monoclinic ZrO2 (P21/c), Ga on Zr's site next to Mg on Zr's site by DFT-r2SCAN (remark: the host may rearrange around Ga_Zr–Mg_Zr(-1)) -> metastable transition level above valence band (-1/-2) 1.32 eV